Crystal & Space group & Theory & Remark & Result \\
\hline
bismuth disulfide & P21 & r2SCAN and r2SCAN+rVV10 & signs depend on the cell's orientation & Pockels tensor component r22 (electronic part) -2.87 pm/V; Pockels tensor component r61 (electronic part) -0.41 pm/V; Pockels tensor component r43 (electronic part) -1.00 pm/V; Pockels tensor component r12 (electronic part) -0.36 pm/V; Pockels tensor component r32 (electronic part) -0.99 pm/V; Pockels tensor component r52 (electronic part) 0.00 pm/V \\
LiZnN & F-43m & r2SCAN meta-GGA & signs depend on the cell's orientation & Pockels tensor component r41 (electronic part) 2.37 pm/V \\
S3 Sb4 Se3 & Pmc21 & r2SCAN and r2SCAN+rVV10 & signs depend on the cell's orientation & Pockels tensor component r42 (electronic part) 0.43 pm/V; Pockels tensor component r51 (electronic part) -0.05 pm/V; Pockels tensor component r23 (electronic part) 0.26 pm/V; Pockels tensor component r33 (electronic part) 0.58 pm/V; Pockels tensor component r13 (electronic part) -0.03 pm/V \\
Al2 S6 Zn3 & R3 & r2SCAN meta-GGA & signs depend on the cell's orientation & Pockels tensor component r33 (electronic part) -0.74 pm/V; Pockels tensor component r51 (electronic part) 0.55 pm/V; Pockels tensor component r13 (electronic part) 0.56 pm/V; Pockels tensor component r11 (electronic part) 0.20 pm/V; Pockels tensor component r41 (electronic part) 0.00 pm/V; Pockels tensor component r22 (electronic part) 0.02 pm/V \\
Ag1 Al1 Mg2 S4 & I-42m & r2SCAN meta-GGA & signs depend on the cell's orientation & Pockels tensor component r63 (electronic part) 0.30 pm/V; Pockels tensor component r41 (electronic part) 0.32 pm/V \\
aluminium thiophosphate & I222 & r2SCAN and r2SCAN+rVV10 & signs depend on the cell's orientation & Pockels tensor component r41 (electronic part) -1.43 pm/V; Pockels tensor component r52 (electronic part) -1.05 pm/V; Pockels tensor component r63 (electronic part) -1.13 pm/V \\
Ba1 F8 Mg2 Sr1 & I-4 & r2SCAN meta-GGA & signs depend on the cell's orientation & Pockels tensor component r51 (electronic part) 0.02 pm/V; Pockels tensor component r13 (electronic part) 0.02 pm/V; Pockels tensor component r41 (electronic part) 0.01 pm/V; Pockels tensor component r63 (electronic part) 0.01 pm/V \\
B11 Li6 O22 Rb5 & C2 & r2SCAN meta-GGA & signs depend on the cell's orientation & Pockels tensor component r41 (electronic part) 0.05 pm/V; Pockels tensor component r12 (electronic part) 0.09 pm/V; Pockels tensor component r52 (electronic part) 0.05 pm/V; Pockels tensor component r61 (electronic part) 0.09 pm/V; Pockels tensor component r22 (electronic part) -0.14 pm/V; Pockels tensor component r43 (electronic part) 0.07 pm/V \\